First-principles data

KAg2IrBr8 (space group P-1); r²SCAN+rVV10; calculated electronic band gap of a single layer: 0.00 eV
rhombohedral CoAl₂Se₄ (space group #166); r²SCAN+rVV10; calculated electronic band gap of a single layer: 0.61 eV
rhombohedral arsenic(III) sulfide (space group #166); HSE06; calculated electronic band gap of a single layer: 1.52 eV
rhombohedral Ca₂MnI₆ (space group #148); r²SCAN+U+rVV10; calculated electronic band gap of a single layer: 3.69 eV; calculated smallest monolayer direct gap within a single spin channel: 3.81 eV; calculated SOC-included band gap Eg of the monolayer: 3.54 eV